Simulation summary

PtS₂ [P2/m] by vdW-DF-cx -> net magnetic moment 0.00 μB/formula unit
HfNi₂Si₂ [I4/mmm] by DFT-r2SCAN -> net magnetic moment 0.00 μB/formula unit
Fe₇Ge₄ [P-6m2] by DFT-r2SCAN -> net magnetic moment 16.39 μB/formula unit
CaMg₁₄Co [Pm] by DFT-r2SCAN -> net magnetic moment 1.59 μB/formula unit
Rb₂Sr₂GeNb₂O₁₀ [I4mm] by DFT-r2SCAN -> net magnetic moment 0.00 μB/formula unit
CaGeN₂ [I-42d] by DFT-PBEsol -> net magnetic moment 0.00 μB/formula unit
CaNdZnTaO₆ [F-43m] by DFT-PBE (remark: another spin order may be lower) -> net magnetic moment 3.01 μB/formula unit
Co₆AuGe₄ [R-3m] by DFT-PBE -> net magnetic moment 0.00 μB/formula unit
Zr₂TiVS₈ [P-3m1] by DFT (LDA) (remark: another spin order may be lower) -> net magnetic moment 1.00 μB/formula unit
sulvanite Cu₃VS₄ by r2SCAN+rVV10 -> net magnetic moment 0.00 μB/formula unit
HfRh [Pm-3m] by revPBE+D3 -> net magnetic moment 0.00 μB/formula unit
FeCoPtNi [Pmmm] by DFT-PBEsol -> net magnetic moment 5.46 μB/formula unit
Np₂Pt₂In [P4/mbm] by DFT-r2SCAN -> net magnetic moment 0.00 μB/formula unit
tetragonal BiOBr [P4/nmm] by vdW-DF3-opt2 -> net magnetic moment 0.00 μB/formula unit
Y₂SeS₂ [Immm] by vdW-DF-cx -> net magnetic moment 0.00 μB/formula unit
Tm2MgSe4 [Fd-3m] by r2SCAN+rVV10 (remark: 4f moments left out) -> net magnetic moment 0.00 μB/formula unit